r²SCAN+rVV10 run on La4BiSbS2 [P2/m] finished: rigidity modulus = 37.4 GPa, modulus of elasticity in tension = 94.7 GPa, Poisson ratio (ν) = 0.27, mass density = 6.54 g/cm3, inverse volume compressibility = 67.9 GPa, A_U = 1.7
DFT (r2SCAN) run on LuAgSn [P63mc, #186] finished: rigidity modulus = 44.2 GPa, modulus of elasticity in tension = 112 GPa, Poisson ratio (ν) = 0.27, mass density = 9.76 g/cm3, inverse volume compressibility = 79.7 GPa, A_U = 0.23
DFT (r2SCAN) run on PtCu [P4/mmm, #123] finished: rigidity modulus = 64.4 GPa, modulus of elasticity in tension = 176 GPa, Poisson ratio (ν) = 0.36, mass density = 15.9 g/cm3, inverse volume compressibility = 213 GPa, A_U = 0.92; vs measured: PtCu (rhombohedral mineral, R-3m): density = 15.63 g/cm³ (calculated from X-ray cell)
DFT (r2SCAN) run on BiRhTiO6 [P312, #149] finished: rigidity modulus = 74.8 GPa, modulus of elasticity in tension = 183 GPa, Poisson ratio (ν) = 0.22, mass density = 7.14 g/cm3, inverse volume compressibility = 107 GPa, A_U = 0.38
r²SCAN+rVV10 run on MgZr3 [Pm-3m] finished: rigidity modulus = 43 GPa, modulus of elasticity in tension = 109 GPa
DFT (r2SCAN) run on cubic antiperovskite Mg3SbN finished: rigidity modulus = 68.5 GPa, modulus of elasticity in tension = 162 GPa
r²SCAN+rVV10 run on BaLaAuSe2S [Cmcm, #63] finished: rigidity modulus = 28.5 GPa, modulus of elasticity in tension = 72.6 GPa, Poisson ratio (ν) = 0.27, mass density = 6.79 g/cm3, inverse volume compressibility = 52.6 GPa, A_U = 0.33
DFT (r2SCAN) run on AlCrO2 [R-3m, #166] finished: rigidity modulus = 100 GPa, modulus of elasticity in tension = 253 GPa
DFT (r2SCAN) run on SrBi6O4(PO4)4 [P-1, #2] finished: rigidity modulus = 39.2 GPa, modulus of elasticity in tension = 98.7 GPa, Poisson ratio (ν) = 0.26, mass density = 6.96 g/cm3, inverse volume compressibility = 66.9 GPa, A_U = 0.86
DFT (r2SCAN) run on La2Rh2Cd [P4/mbm, #127] finished: rigidity modulus = 20.8 GPa, modulus of elasticity in tension = 57.4 GPa, Poisson ratio (ν) = 0.38, mass density = 8.49 g/cm3, inverse volume compressibility = 80.2 GPa, A_U = 0.27
DFT (r2SCAN) run on V2W4O17 [P1, #1] finished: rigidity modulus = 34 GPa, modulus of elasticity in tension = 84 GPa
DFT (r2SCAN) run on BaSr2Zn9 [R-3m] finished: rigidity modulus = 21.4 GPa, modulus of elasticity in tension = 55.8 GPa, Poisson ratio (ν) = 0.31, mass density = 5.95 g/cm3, inverse volume compressibility = 48.3 GPa, A_U = 0.44